orthorhombic In4IrCoSr2 [Amm2, orthorhombic] by DFT-PBEsol → volume of the unit cell 368.1 Å³, number of atoms in the cell 16
hexagonal Fe3Zr2Si [P6_3/mmc, hexagonal] by MACE-MPA-0 (machine-learned potential) → volume of the unit cell (Z = 2) 172.4 Å³, volume per atom 14.37 Å³
trigonal CrWRuN3 [P3m1, trigonal] by DFT-PBEsol → volume of the unit cell (Z = 1) 56.44 Å³, volume per atom 9.407 Å³
K2CuGaF6 [C2/m] by SevenNet-l3i5 (machine-learned potential) → volume of the unit cell (20 atoms) 379.4 Å³
ilmenite-type NbLiO3 by CHGNet 0.3.0 (machine-learned potential) → volume of the unit cell (hexagonal axes) 350.8 Å³, number of formula units Z 6
trigonal ZnSiN2 [P3m1, trigonal] by PBE+D3(BJ) → volume of the unit cell (Z = 1) 41.98 Å³
rhombohedral InNiF6 [R-3, rhombohedral] by DFT (r2SCAN) → volume of the unit cell (hexagonal axes, 24 atoms) 307.7 Å³, volume per atom 12.82 Å³
ScNbO4 [Cmc21] by DFT (r2SCAN) → volume of the unit cell 304.1 Å³, number of formula units Z 4, volume per atom 12.67 Å³
trigonal PbCdSSe [P3m1, trigonal] by r2SCAN+rVV10 → volume of the unit cell (12 atoms) 370.4 Å³
orthorhombic Sb3GaN2As2 [Amm2, orthorhombic] by DFT-PBEsol → volume of the unit cell 310.1 Å³, number of atoms in the cell 16
monoclinic AlSrSiN3 [P2_1, monoclinic] by DFT (r2SCAN) → volume of the unit cell (Z = 2) 146.6 Å³
cubic GaNiP [F-43m, cubic] by DFT (r2SCAN) → volume of the unit cell (Z = 4) 167.0 Å³, volume per atom 13.92 Å³
tetragonal Ag2BaCl8 [I422, tetragonal] by DFT-PBEsol → volume of the unit cell 617.3 Å³, number of atoms in the cell 22
triclinic PuLi2NaCl8 [P-1, triclinic] by r2SCAN+U → volume of the unit cell (12 atoms) 323.0 Å³
tetragonal PbTl5Si3 [I4/mmm, tetragonal] by DFT (r2SCAN) → volume of the unit cell (36 atoms) 944.6 Å³, volume per atom 26.24 Å³
hexagonal PaB2 [P6/mmm, hexagonal] by DFT-PBE → volume of the unit cell (Z = 1) 35.88 Å³, volume per atom 11.96 Å³